Calculations on Sn$_2$Sc$_2$La$_2$O (I4/mmm) with r²SCAN yield a (ρλ)_max (worst transport axis) of 68.8 ×10⁻¹⁶ Ω m² and a spin polarization P of the electric current of 56 %. With r²SCAN, we obtain for ZnLi$_2$Rb$_3$F$_9$ (P-3m1) a (ρλ)_max (worst transport axis) of 129 ×10⁻¹⁶ Ω m² and a spin polarization P of the electric current of -100 %. With r²SCAN, we obtain for GaIrU (P-62m) a (ρλ)_max (worst transport axis) of 90.8 ×10⁻¹⁶ Ω m². Calculations on RuI2Br (Amm2) with r2SCAN+rVV10 yield a (ρλ)_max (worst transport axis) of 873 ×10⁻¹⁶ Ω m². With r²SCAN, we obtain for IrSr$_2$Si$_2$ (C2/m) a (ρλ)_max (worst transport axis) of 66.2 ×10⁻¹⁶ Ω m². Calculations on In$_2$Ag$_6$Mg (P4$_2$/mnm) with r²SCAN yield a (ρλ)_max (worst transport axis) of 12.1 ×10⁻¹⁶ Ω m². Calculations on SnPu$_3$Li$_3$S$_8$ (R-3m) with r²SCAN yield a (ρλ)_max (worst transport axis) of 709 ×10⁻¹⁶ Ω m² and a spin polarization P of the electric current of 23 %. With r²SCAN, we obtain for CuNi$_4$Sc$_5$ (P4/mmm) a (ρλ)_max (worst transport axis) of 11.0 ×10⁻¹⁶ Ω m². With r²SCAN, we obtain for Ag$_4$PdSr (P-6m2) a (ρλ)_max (worst transport axis) of 16.4 ×10⁻¹⁶ Ω m². With r2SCAN+rVV10, we obtain for RhPt$_2$Te$_6$ (C2/m) a (ρλ)_max (worst transport axis) of 47.3 ×10⁻¹⁶ Ω m². With r2SCAN+rVV10, we obtain for Pd$_2$BaSb (Pmmn) a (ρλ)_max (worst transport axis) of 87.4 ×10⁻¹⁶ Ω m². Calculations on Sn$_5$Pd$_3$Y$_2$ (Cmc2$_1$) with r²SCAN yield a (ρλ)_max (worst transport axis) of 62.8 ×10⁻¹⁶ Ω m².